Simulation summary

At the r²SCAN+D3(BJ) level, TiPt2S6 (C2/m) shows a mean distance d_avg of the 6 nearest atoms from the Ti site of 2.434 Å.